First-principles data

BC8 C; DFT-PBE; unit cell volume 90.36 Å³; number of atoms in the cell 16; volume per atom 5.647 Å³
Ti3RuCoCu (space group P4mm); DFT-PBEsol; unit cell volume 81.45 Å³; number of atoms in the cell 6
Sc5Ga3 (space group P63/mcm); DFT-r2SCAN; unit cell volume (16 atoms) 336.4 Å³
Tl4AsF (space group R-3m); SevenNet-0 (machine-learned potential); unit cell volume (hexagonal axes, Z = 3) 518.3 Å³
WSi2C3 (space group P3m1); DFT-PBEsol; unit cell volume 133.1 Å³; number of atoms in the cell 12
La8PdSn2 (space group C2/m); PET-OMat-S (machine-learned potential); unit cell volume (22 atoms) 713.7 Å³
PdPtSe2S2 (space group P-1); DFT-PBEsol; unit cell volume (Z = 2) 248.0 Å³
GeSn5N8 (space group F-43m); DFT-PBEsol; unit cell volume (56 atoms) 709.0 Å³
Mg2Cd2HgTe5 (space group Cm); DFT-PBEsol; unit cell volume 679.0 Å³; number of atoms in the cell 20; volume per atom 33.95 Å³
ZrSi (space group Cmmm); DFT-r2SCAN; unit cell volume (Z = 2) 73.09 Å³
Ge2Sb2Te2Se3 (space group C2/m); vdW-DF3-opt2; unit cell volume (Z = 4) 987.1 Å³
Cs8As2Se9 (space group P-1); HSE06+D3; unit cell volume 1405 Å³; number of formula units Z 2